DFT results

non-crystalline SiC₆.₁₄₃ (2.737 g/cc)
functional: r²SCAN+rVV10
remark: a learned potential made the glass
vibrational contribution to the entropy at room temperature: 0.832 k_B per atom
zero-point energy (ZPE): 149 meV per atom

non-crystalline Zr₂₄.₇Al₆.₆Hf₅.₄La₁.₉O₃₈N₂₃.₃
functional: r²SCAN+rVV10
remark: a learned potential made the glass
vibrational contribution to the entropy at room temperature: 2.25 k_B per atom
zero-point energy (ZPE): 70.7 meV per atom

amorphous Ta56Ti44 oxide
functional: r²SCAN+rVV10
remark: a learned potential made the glass
vibrational contribution to the entropy at room temperature: 2.29 k_B per atom
zero-point energy (ZPE): 73.2 meV per atom

non-crystalline Si₂₃.₉Na₁₃.₄B₃.₂O₅₉.₄
functional: r²SCAN+rVV10
remark: a learned potential made the glass
vibrational contribution to the entropy at room temperature: 2.06 k_B per atom
zero-point energy (ZPE): 94.1 meV per atom